Calculated properties

At the r²SCAN level, Pt2ZnAl (P4/mmm) shows a bandwidth of hyperbolic dispersion of 0.00 eV and an average interband ε₂ between 800 and 2500 nm of 14. At the r²SCAN level, Rh3PdSn2 (No. 26) shows a bandwidth of hyperbolic dispersion of 0.00 eV and an average interband ε₂ between 800 and 2500 nm of 47. At the r²SCAN level, NbNi8 (I4/mmm) shows a bandwidth of hyperbolic dispersion of 0.00 eV and an average interband ε₂ between 800 and 2500 nm of 52. According to r²SCAN, Y2TiRuSi2 (No. 115) has a bandwidth of hyperbolic dispersion of 0.00 eV and an average interband ε₂ between 800 and 2500 nm of 29.